Calculated properties

Within rev-vdW-DF2, C<sub>2</sub>Ge<sub>2</sub>PbSi<sub>3</sub> (P3m1) is found to have a unit cell volume of 134.1 Å³ and a number of atoms in the cell of 8.
Within r2SCAN+U, C<sub>4</sub>Fe<sub>3</sub>O<sub>12</sub>Tl (C2) is found to have a unit cell volume of 444.4 Å³ and a number of formula units Z of 2.
Within PBEsol, SbSiTe3 (R-3) is found to have a unit cell volume (hexagonal axes, 30 atoms) of 936.9 Å³.
Al<sub>2</sub>AuCu<sub>2</sub> (C2/m) was studied in r2SCAN, where its unit cell volume (10 atoms) equals 138.7 Å³.
Within r2SCAN, GaO<sub>2</sub>Sc (C2/m) is found to have a unit cell volume of 1247 Å³ and a number of formula units Z of 24.
F<sub>6</sub>HfPd (R-3) was studied in r2SCAN, where its unit cell volume (hexagonal axes) equals 365.5 Å³, its number of atoms in the cell equals 24 and its volume per atom equals 15.23 Å³.
Within PBE+D3(BJ), S<sub>3</sub>SeSnTi (P3m1) is found to have a unit cell volume (6 atoms) of 127.9 Å³ and a volume per atom of 21.31 Å³.
Within r2SCAN+U, Bi<sub>2</sub>Mg<sub>14</sub>O<sub>21</sub>Th<sub>2</sub> (C2/m) is found to have a unit cell volume (156 atoms) of 1767 Å³.
Within WC, Ca<sub>3</sub>N<sub>3</sub>V (Cmcm) is found to have a unit cell volume of 434.9 Å³ and a number of formula units Z of 4.
Within PBEsol, ordered Ta<sub>0.5</sub>Nb<sub>0.5</sub>Mo (Imm2) is found to have a unit cell volume (8 atoms) of 130.8 Å³ and a volume per atom of 16.35 Å³.
Ag<sub>2</sub>GeMgSe<sub>2</sub>Te<sub>2</sub> (C2) was studied in r2SCAN+SOC, where its unit cell volume equals 460.9 Å³, its number of formula units Z equals 2 and its volume per atom equals 28.81 Å³.
Within r2SCAN, Cu<sub>3</sub>Mo<sub>2</sub>Pt<sub>6</sub>W (Cmmm) is found to have a unit cell volume (Z = 2) of 343.4 Å³.
Within MACE-MPA-0 (machine-learned potential), LaRh<sub>4</sub>Y<sub>3</sub> (Cm) is found to have a unit cell volume (Z = 2) of 355.5 Å³.
KPt<sub>2</sub>Zn<sub>2</sub> (I4/mmm) was studied in r2SCAN, where its unit cell volume equals 197.9 Å³ and its number of atoms in the cell equals 10.
Dy<sub>2</sub>MoO<sub>5</sub> (P2/m) was studied in r2SCAN, where its unit cell volume equals 420.5 Å³ and its number of atoms in the cell equals 32.
AtHfN (Pmmn) was studied in HSE06+D3, where its unit cell volume equals 149.9 Å³ and its number of formula units Z equals 2.